DFT results

monoclinic La8Ir4Pt (No. 12) was studied in r²SCAN, where its net spin magnetisation including spin-orbit coupling equals 0.62 μB per formula unit.
Within HSE06, CsYGe2Cl8 (P-1) is found to have a calculated E_gap of 4.35 eV.
Within r2SCAN shifted to the HSE06 gap, monoclinic MnGa2AlS6 (No. 15) is found to have a refractive index n (λ → ∞) of 2.86, an optical permittivity ε_opt of 8.16, a RI at 589 nm of 2.91, a long-wavelength refractive-index anisotropy of 0.239, a birefringence at 589 nm of 0.608 and a direct absorption onset at α = 1 μm⁻¹ of 1.02 eV.
Within HSE06, MnAsO4 (Cmmm) is found to have a size of the largest magnetic moment inside any manganese atomic sphere of 3.28 Bohr magnetons.
Within GGA-PBEsol, rhombohedral YScSe2(11-20) surface (No. 160) (t_film = 9.6 Å) is found to have a DOS within ~0.2 eV of EF of 0.622 states/eV per atom.
Within r²SCAN, triclinic NbVAu (No. 2) is found to have a plasma energy of 3.16 eV, a root-mean-square Fermi velocity of 2.79 ×10⁵ m/s, a resistivity–mean free path product (ρλ) of 15.8 ×10⁻¹⁶ Ω m², a minimum plasma energy ħω_p of 2.70 eV, a maximum plasma frequency of 3.44 eV and a ρ0λ along the best axis of 12.3 ×10⁻¹⁶ Ω m².
Within r²SCAN, a neutral N vacancy in Y5ScN6 (C2/m) (N-rich) is found to have a formation energy E_f of 2.83 eV.
Within r²SCAN, rhombohedral LaAsO3 (No. 160) is found to have a C33 of 29.66 GPa, a C44 of 12.85 GPa, a Poisson's ratio (Voigt–Reuss–Hill average) of 0.389, a polycrystalline longitudinal sound velocity of 3.890 km/s, a S-wave velocity of the polycrystalline material of 1.656 km/s and a Debye temperature ΘD from the average sound velocity of 204.8 K.